Simulation summary

Calculations on Al2Mg3Se6 in R3 with BLYP yield an average electron effective mass of 0.25 m_0. Calculations on MnN2F2 in C2/m with r2SCAN+rVV10 yield an average electron effective mass of 2.90 m_0. With r2SCAN+rVV10, we obtain for C16H24N2NiO14S2 in P-1 an average electron effective mass of 7.60 m_0. Calculations on AlAsIn2P2 in P3m1 with TM yield an average electron effective mass of 0.10 m_0.